Calculated properties

Crystal	Symmetry	Method	Remark	Result
trigonal Se	P3221	r2SCAN+D4	doubtful: it relaxed to a cell whose proportions differ from the given one's by over 8%	unit cell volume (3 atoms) 81.96 Å³
C2H2N2Se	Cmcm	r2SCAN+D4	-	volume of the unit cell (28 atoms) 370.7 Å³